{"formula": "Y₆As₃P₂Se", "sg": "C2/m", "xc": "r²SCAN", "nearest neighbours (Y–As) [Å]": 2.84, "nearest neighbours (Y–P) [Å]": 2.84, "nearest neighbours (Y–Se) [Å]": 2.93}
{"formula": "NaBaFe4As4", "sg": "Cmmm", "xc": "r²SCAN", "nearest neighbours (Fe–As) [Å]": 2.43, "nearest neighbours (Na–As) [Å]": 3.27, "nearest neighbours (Ba–As) [Å]": 3.34}